DFT results

r2SCAN+rVV10 run on MgIrCl6 (C2) finished: Vzz at the Mg nucleus = 0.29 ×10²¹ V/m², EFG asymmetry parameter η at the Mg site = 0.39, size of the Mg NMR quadrupolar coupling CQ = 1.39 MHz, highest ν_NQR(Mg) = 0.405 MHz
r2SCAN + spin-orbit coupling run on AlH3 (Cmcm) finished: energy separation of the spin-split valence bands = 0.00 meV, spin-splitting coefficient αVB = 0.00 eV Å, SOC-induced conduction-band spin splitting = 0.00 meV, coefficient α of the linear-in-k spin splitting in the conduction band = 0.00 eV Å